{"formula": "MgWS4", "sg": "C2/c", "xc": "LDA", "volume of the conventional unit cell (Z = 4) [Å³]": 489.1}